Computed values

We ran r2SCAN+rVV10 on ordered K0.5Na0.5AuO2 (space group P2/m) and found that its shear modulus is 26 GPa and its Young's modulus is 70 GPa.
When Mg2Zn (001) (space group C2/c) (10.0 Å thick film) is calculated with LDA, the work function is 4.03 eV.
We ran r2SCAN+U on Mn2OF2 (space group Pna21) and found that its calculated band gap is 2.31 eV.
When LaFeI3Cl3 (space group R3) is calculated with r2SCAN+rVV10, the formation energy is -1.43 eV/atom.
We ran vdW-DF2 on CdSb-type ZnAs (010) (7.3 Å thick film) (remark: doubtful: it includes the strain energy of another functional's geometry) and found that its surface energy is 0.55 J/m2.
We ran PBEsol on AlPSe4 (space group I-4) (remark: doubtful) and found that its hole mass (harmonic mean over directions) is 0.693 m_e.
We ran PBE on Ta2NbN3 (space group P-62m) and found that its formation energy is -1.17 eV/atom.
We ran PBEsol on 8H-SiC (initialized in form 2 of P63mc) and found that its density is 3.216 g/cm³, its mean distance to the nearest neighbour is 1.887 Å, its lattice constant a is 3.081 Å, its lattice constant c is 20.15 Å and its shortest distance from Si to another atom is 1.886 Å. In the lab, it shows a = 3.079, c = 20.147 Å (8H, 300 K). In the lab, SiC (alpha, wurtzite, P63mc) shows a density of 3.21 g/cm³ (300 K).
We ran r2SCAN on La2CoO2Se2 (space group P42/nmc) and found that its formation energy is -2.51 eV/atom.
When Rh3Pd3Sn2Ge (space group P-62m) is calculated with r2SCAN, the formation energy is -0.43 eV/atom.
We ran PBEsol on RuRh (space group P-3m1) and found that its phonon-limited resistivity at 300 K is 8.8 μΩ cm.
We ran PBE+D3(BJ) on a sheet of SnO (space group Pmn21) (3 layers) and found that its cleavage energy is 0.41 J/m2.
When LiMnP (space group P4/nmm) is calculated with r2SCAN, the largest atomic moment is 3.55 μB, the magnetisation is 0.00 T and the lead of parallel spins over the best other order is -431.5 meV per magnetic atom.
We ran r2SCAN+U on double perovskite La2NiMnO6 (space group P21/c) and found that its density is 6.93 g/cm³ and its energy above competing phases is -49 meV/atom.
When KAg2VO4 (space group I-42m) is calculated with r2SCAN, the density is 5.05 g/cm³, the energy above competing phases is 15 meV/atom and the cohesive energy is 4.46 eV/atom.
We ran optB86b-vdW on L10 NbIr and found that its elastic Debye temperature is 366.5 K.